Calculated properties

| crystal | symmetry | case | method | result |
|---|---|---|---|---|
| Ac3MnGa2O9 | C2/m, monoclinic | - | r²SCAN + spin-orbit coupling | MAE/V 0.61 MJ/m³; magneto-crystalline anisotropy energy E_MCA 0.71 meV per magnetic atom; μ₀H_a 6.1 T; magnetic hardness parameter κ 3.50; upper limit of the energy product 12 kJ/m³; spin magnetization 0.25 T |
| ZnCrF5 | P-1, triclinic | temperature: 300 | Boltzmann equation in the hybrid HSE06 | HSE06-BTE average phonon linewidth normalized by frequency at 300 K 7.41 %; proportion of lattice thermal conductivity due to interband phonon tunnelling at 300 K (Boltzmann transport, HSE06) 38.51 % |
| BiAlCl6 | P21/c | - | r²SCAN+rVV10 | mean Bi Bader volume 20.8 Å3; mean Al Bader volume 4.5 Å3; mean Cl Bader volume 32.8 Å3 |
| H2InPO5 | P-1, triclinic | - | DFT (PBEsol) | calculated direct band gap 3.724 eV |
| KCeGeSe4 | P21 | - | r²SCAN+rVV10 | site-resolved magnetic moment (Ce) 1.01 Bohr magnetons |
| Ba2Au3Pb | Pmm2, orthorhombic | - | HSE06 hybrid DFT | softest optical mode frequency at q = 0 (negative if unstable) 35.84 cm-1 |
| Sr2Pd3AgGe4 | P-4m2, tetragonal | - | r2SCAN meta-GGA | real dielectric function ε1(633 nm) -11; imaginary part of the relative permittivity at 633 nm 10 |
| Dy3AgGeS7 | P6_3, hexagonal | zirconium on the dysprosium site (Zr_Dy) | r²SCAN with HSE06 band edges | non-4f unpaired-electron count for net charge +1 0.00; non-4f unpaired-electron count for net charge 0 1; non-4f unpaired-electron count for net charge -1 0.00; non-4f unpaired-electron count for net charge -3 0.00 |